First-principles data

Q: What does r²SCAN+rVV10 give for hexagonal BiNi₂Se₂ in P6₃/mmc, hexagonal?
A: The energy above the convex hull is 111 meV atom⁻¹, the cohesive energy is 3.75 eV atom⁻¹, the Fermi-level density of states is 0.47 per eV per atom, the γ_band is 5.50 mJ/(mol K²), the ρ_calc is 8.44 g cm⁻³ and the heat of formation with spin-orbit effects included is -0.174 eV atom⁻¹.